- In4Sr [Cmcm]: r2SCAN E_hull 77 meV atom⁻¹, energy of cohesion 2.61 eV atom⁻¹, D(EF) 0.49 per eV per atom, band-structure Sommerfeld coefficient γ_band 5.80 mJ/(mol K²), crystallographic density Dx 6.39 g/cm^3